First-principles data

compound & space group & theory & result \\
\hline
takedaite (calcium orthoborate) & - & DFT-r2SCAN & unit-cell volume (hexagonal axes, 66 atoms) 758.3 Å³ \\
B5MgNaTbZr2 & P-3m1, No. 164 & r2SCAN+rVV10 & cell volume V 292.2 Å³; number of atoms in the cell 20 \\
MoO3 & Cmcm & r2SCAN+rVV10 & unit cell volume 222.1 Å³; number of atoms in the cell 16 \\
InLiO & P4222 & DFT-PBE & unit cell volume (12 atoms) 207.5 Å³; volume per atom 17.30 Å³ \\
GaHfO6Sb & P-31c, No. 163 & r2SCAN+rVV10 & conventional cell volume 228.1 Å³; number of formula units Z 2 \\
monoclinic NaSbS2 & C2/c & r2SCAN+rVV10 & cell volume V 378.4 Å³; number of formula units Z 4; volume per atom 23.65 Å³ \\
CGe3Si2SnTa & Cm, No. 8 & DFT-PBEsol & cell volume V (Z = 2) 329.8 Å³ \\
cubic elpasolite cesium sodium yttrium fluoride & - & DFT-PBE & cell volume (40 atoms) 776.0 Å³; volume per atom 19.40 Å³ \\